First-principles data

CdZnGe2P4 (I-4), carriers: electrons / HSE06 / HSE06 electron effective mass along the lightest direction: 0.25 m₀ / largest principal electron effective mass (HSE06): 0.29 m₀ / assured HSE06 electron DOS effective mass: 0.23 m₀ / HSE06 Fermi surface complexity factor for electrons: 2.1 / assured HSE06 conduction-band complexity factor: 1.2 / smallest HSE06-calculated vertical energy difference between the electron band and the next band near the CB edge: 0.22 eV